{"compound": "HfTiNbGa", "space_group": "Cmm2", "method": "DFT-HSE06", "unit cell volume (Z = 2) [Å³]": 144.4}
{"compound": "Co2C", "space_group": "Pbcn", "method": "DFT-HSE06", "volume of the conventional unit cell (Z = 4) [Å³]": 103.8}
{"compound": "Ag2PbTiS2Se2", "space_group": "C2", "method": "DFT-HSE06", "remark": "doubtful: it relaxed to a cell whose proportions differ from the given one's by over 8%", "volume of the conventional unit cell [Å³]": 424.4, "number of atoms in the cell": 16, "volume per atom [Å³]": 26.53}
{"compound": "HgCd2O2Cl2", "space_group": "C2/m", "method": "DFT-r2SCAN", "cell volume [Å³]": 276.6, "number of formula units Z": 2}
{"compound": "PbI2", "space_group": "Pca21", "method": "r2SCAN+rVV10", "unit cell volume [Å³]": 482.0, "number of atoms in the cell": 12}
{"compound": "Cs2SnSiTe4", "space_group": "P21/c", "method": "r2SCAN+rVV10", "volume of the unit cell [Å³]": 1273, "number of atoms in the cell": 32}
{"compound": "MoNi2Al", "space_group": "P4/mmm", "method": "MACE-MPA-0 (machine-learned potential)", "cell volume (Z = 1) [Å³]": 50.06, "volume per atom [Å³]": 12.52}
{"compound": "Ba8P4SO", "space_group": "C2/m", "method": "MACE-MPA-0 (machine-learned potential)", "unit cell volume (28 atoms) [Å³]": 987.4}
{"compound": "Lu5In3", "space_group": "P63/mcm", "method": "B3LYP", "unit cell volume [Å³]": 447.7, "number of atoms in the cell": 16, "volume per atom [Å³]": 27.98}
{"compound": "TlInGaBr3", "space_group": "P21/m", "method": "r2SCAN+rVV10", "cell volume [Å³]": 375.5, "number of formula units Z": 2, "volume per atom [Å³]": 31.29}
{"compound": "Co2HfSi2", "space_group": "I4/mmm", "method": "DFT-r2SCAN", "unit cell volume [Å³]": 131.6, "number of atoms in the cell": 10}
{"compound": "CuCo2InO4", "space_group": "C2/m", "method": "DFT-PBEsol", "cell volume V [Å³]": 170.2, "number of atoms in the cell": 16, "volume per atom [Å³]": 10.63}
{"compound": "cotunnite-type CaH2", "space_group": "Pnma", "method": "optB86b-vdW", "cell volume V [Å³]": 139.2, "number of atoms in the cell": 12, "volume per atom [Å³]": 11.60}
{"compound": "ReFe3N", "space_group": "Pm-3m", "method": "DFT-PBEsol", "unit cell volume (5 atoms) [Å³]": 52.43}
{"compound": "MgCuGa", "space_group": "Imma", "method": "DFT-r2SCAN", "conventional cell volume [Å³]": 184.3, "number of formula units Z": 4, "volume per atom [Å³]": 15.36}
{"compound": "HfNbAg", "space_group": "P4/nmm", "method": "DFT-r2SCAN", "unit-cell volume (6 atoms) [Å³]": 113.1}
{"compound": "LuWO4", "space_group": "P2/c", "method": "r2SCAN+U", "cell volume [Å³]": 141.4, "number of formula units Z": 2}
{"compound": "Tl2PbZr2S4", "space_group": "P-3m1", "method": "r2SCAN+rVV10", "unit cell volume [Å³]": 228.4, "number of atoms in the cell": 9}
{"compound": "Eu2NBr", "space_group": "R-3m", "method": "DFT-r2SCAN", "conventional cell volume (hexagonal axes, Z = 3) [Å³]": 269.6}
{"compound": "YScN2", "space_group": "P4/mmm", "method": "optB86b-vdW", "unit cell volume (Z = 1) [Å³]": 52.12}
{"compound": "Ba4InC6H4", "space_group": "P-3m1", "method": "r2SCAN+rVV10", "unit-cell volume (15 atoms) [Å³]": 289.5, "volume per atom [Å³]": 19.30}
{"compound": "CaLaFeTaO6", "space_group": "Pc", "method": "r2SCAN+U", "unit cell volume (20 atoms) [Å³]": 252.0}
{"compound": "PbBi2Nb2O9", "space_group": "Cmc21", "method": "DFT-r2SCAN", "cell volume V (Z = 4) [Å³]": 789.6, "volume per atom [Å³]": 14.10}
{"compound": "tetragonal TlInTe2", "method": "DFT-r2SCAN", "cell volume V (16 atoms) [Å³]": 545.9}
{"compound": "SrZnS2", "space_group": "Pnma", "method": "DFT-r2SCAN", "unit-cell volume [Å³]": 379.4, "number of atoms in the cell": 16}
{"compound": "Fr2AgCl4", "space_group": "P4/mmm", "method": "r2SCAN+rVV10", "cell volume [Å³]": 275.0, "number of atoms in the cell": 7, "volume per atom [Å³]": 39.29}
{"compound": "NbN", "space_group": "P63mc", "method": "DFT-PBEsol", "conventional cell volume (4 atoms) [Å³]": 51.43, "volume per atom [Å³]": 12.86}
{"compound": "Ca3Ru2Ge4", "space_group": "C2/m", "method": "DFT-r2SCAN", "unit cell volume (Z = 2) [Å³]": 372.8}
{"compound": "Cd3Zn4Te7", "space_group": "R3m", "method": "Stillinger-Weber (force field)", "unit cell volume (hexagonal axes, 42 atoms) [Å³]": 1287, "volume per atom [Å³]": 30.64}
{"compound": "Cu2MgSiSeS3", "space_group": "Cm", "method": "DFT-r2SCAN", "volume of the unit cell [Å³]": 310.2, "number of formula units Z": 2, "volume per atom [Å³]": 19.39}
{"compound": "Y5SbBi4", "space_group": "Immm", "method": "DFT-r2SCAN", "volume of the conventional unit cell (20 atoms) [Å³]": 625.1}
{"compound": "La2S3", "space_group": "C2/c", "method": "optB88-vdW", "volume of the conventional unit cell [Å³]": 626.2, "number of formula units Z": 4}